Computed values

## Ac2GdLaO6 in C2/m
r²SCAN results
energy of formation: -3.62 eV/atom

## KCu4Se3 in P4/mmm
rev-vdW-DF2 results
energy of formation: -0.36 eV/atom

## AlCsGeS4 in I-4
r2SCAN+rVV10 results
energy of formation: -1.10 eV/atom

## AlInMgO4 in P2/m
r²SCAN results
energy of formation: -2.69 eV/atom